Calculated properties

Sc3PdO [Cmcm]
functional: HSE06
electronic DOS in a window of about ±0.4 eV centered on the Fermi energy: 0.596 states/eV per atom

BiSr3I3 [Pm-3m]
functional: r2SCAN+rVV10
hull distance: 0.0 meV atom⁻¹
cohesive energy Ec: 3.52 eV/atom
ρ: 4.76 g/cc
formation energy per atom including spin-orbit coupling: -1.675 eV/atom

LaPS4 [I41/acd], hydrogen in an interstitial position
functional: r2SCAN+rVV10 with HSE06 band edges
remark: further charges may be stable
emission FWHM at 300 K for hole capture in charge state -1: 0.54 eV

Fdd2 Ba3P4 (010)/Pna21 MgSiN2 (100) heterostructure
functional: r2SCAN+rVV10 with HSE06 band edges
valence band step from MgSiN2 to Ba3P4: 1.86 eV
conduction band step from MgSiN2 to Ba3P4: -2.66 eV

Im-3m Nb (110)/I-42d ZnSiAs2 (101) stack
functional: r2SCAN+rVV10 with HSE06 band edges
remark: this method failed a lab check: a barrier's change between two metals on one substrate
Schottky barrier Φn: 0.96 eV
Schottky barrier Φp: 0.74 eV

AuPdGdSi2 [I-4m2]
functional: r2SCAN
Au 5d electron count per atom (filled states): 9.5
Au 5d-band center vs. EF (occupied states): -5.81 eV
Si 3p electron count per atom (filled states): 3.0
Si 3p-band center vs. EF (occupied states): -3.90 eV

NiRhBO5 [Cc], (110) surface, ending in O over B, O and NiO, from the bulk band edges
functional: HSE06
conduction band minimum below the vacuum level: 6.62 eV

La2O4 [Immm]
functional: r2SCAN
hull distance: 78 meV atom⁻¹
cohesive energy Ec: 6.27 eV/atom
ρ: 5.73 g/cc

P63/mmc Tb (0001) deposited on P42/mnm SnO2 (100)
functional: r2SCAN+rVV10
remark: this method failed a lab check: work of separation
work of separation: 5.22 J/m²

lacunar spinel Nb4GaS8
functional: vdW-DF2
total magnetic moment per atom: 0.00 μ_B/atom

Pt2Rh7 [P-31m]
functional: r2SCAN
width of the photon-energy range with hyperbolic dispersion: 0.00 eV
average interband dielectric loss factor ε″ over the 800–2500 nm band: 66

Al2NbV3N2 [P3m1], under biaxial strain of +3% in the (11-20) plane
functional: PET-OMat-S (machine-learned potential)
cell volume per atom: 13.0 A^3/atom

Mg3CdTe4 [P-43m]
functional: r2SCAN and r2SCAN+rVV10
remark: signs depend on the cell's orientation
linear electrooptic coefficient r41 (ionic term): -0.22 pm/V

Cd7HgTe8 [F-43m], vacancy on the mercury sublattice
functional: r2SCAN+rVV10 with HSE06 band edges
remark: further charges may be stable
trap level Et − Ev (2+/0): 0.02 eV
trap depth Ec − Et (2+/0): 1.25 eV
trap level Et − Ev (0/2-): 0.27 eV
trap depth Ec − Et (0/2-): 1.00 eV

TaLi5O5 [C2/m], lithium self-interstitial
functional: r2SCAN with HSE06 band edges
remark: further charges may be stable
zero-phonon transition energy for hole capture by the q = 0 defect: 4.62 eV
Franck–Condon relaxation energy on hole trapping by the 0 charge state: 0.73 eV
mean energy of the phonons coupled to hole capture by a centre of charge 0: 92 meV
HR factor S, lower limit (h⁺ capture, charge state 0): 8.0
ΔEb (classical, nonradiative hole capture, q = 0): 5.19 eV
emission peak energy for radiative hole capture in charge state 0: 3.89 eV

Ti2I3Br [Pmn21]
functional: r2SCAN+U+rVV10 shifted to the HSE06 gap
n (E ∥ a, λ = 589 nm): 2.27
refractive index along the b axis at 589 nm: 2.21
nc(589 nm): 2.12